Calculated properties

## BaMgCu2Si2 (P-3m1)
r²SCAN results
formation energy per atom: -0.29 eV/atom